Computed values

scheelite-type YVO4 [I41/a]
functional: r2SCAN, of the electrons alone, at long wavelengths
refractive index: 2.144
n_max − n_min: 0.093
observed: YVO4 (I41/amd): size of the birefringence = 0.2225 (single crystal, at 633 nm, 298 K); YVO4 (tetragonal, I41/amd): refractive index = 2.1 (single crystal, average index)

YBiXe2F6 [Fm-3m]
functional: r2SCAN, of the electrons alone, at long wavelengths
refractive index: 1.720
n_max − n_min: 0.000

Y2Ti3MoO12 [P2_1/c]
functional: r2SCAN, of the electrons alone, at long wavelengths
refractive index: 2.379
n_max − n_min: 0.205

HfPtSn [F-43m]
functional: r2SCAN, of the electrons alone
refractive index: 3.840
n_max − n_min: 0.000